r²SCAN+U run on LuVO₃ (Pnma, orthorhombic) finished: net magnetic moment = 2.0 μB/formula unit
N12 run on L12 Pt₃Ni (remark: other calculations of this phase find no net moment) finished: net magnetic moment = 0.80 μB/formula unit
r²SCAN+rVV10 run on MoTe (P6₃/m, hexagonal) finished: net magnetic moment = 0.00 μB/formula unit
DFT-r2SCAN run on CaRuO4 (P-1) finished: net magnetic moment = 0.00 μB/formula unit
DFT-r2SCAN run on Ge₃Te₄ (R3̄m, rhombohedral) finished: net magnetic moment = 0.00 μB/formula unit
rSCAN run on CoNiGa₂ (P4/mmm, tetragonal) finished: net magnetic moment = 1.12 μB/formula unit
r²SCAN+U run on CuAl₃O₆ (R3, rhombohedral) finished: net magnetic moment = 2.0 μB/formula unit
DFT-r2SCAN run on Lu₂NbO₅(OH) (P1, triclinic) finished: net magnetic moment = 0.00 μB/formula unit
DFT-r2SCAN run on TlIn15Sn16O56 (R-3m) finished: net magnetic moment = 0.00 μB/formula unit
DFT-r2SCAN run on Ti2TaV3C4 (P-3m1) (remark: another spin order may be lower) finished: net magnetic moment = 2.45 μB/formula unit
DFT-r2SCAN run on NaCuAsO₄ (I4̄, tetragonal) (remark: another spin order may be lower) finished: net magnetic moment = 1.00 μB/formula unit
r²SCAN+D4 run on La₄SbO₄I (P1̄, triclinic) finished: net magnetic moment = 0.00 μB/formula unit
DFT-r2SCAN run on Li₃Au₄ (R3̄, rhombohedral) finished: net magnetic moment = 0.00 μB/formula unit
DFT-PBE run on Sb₂TiAlO₆ (Pmm2, orthorhombic) (remark: another spin order may be lower) finished: net magnetic moment = 0.58 μB/formula unit
r²SCAN+U run on Cu₃O₂ (I4₁/amd, tetragonal) finished: net magnetic moment = 0.00 μB/formula unit
r²SCAN+U run on K2NiMnCl6 (P21/c) finished: net magnetic moment = 0.00 μB/formula unit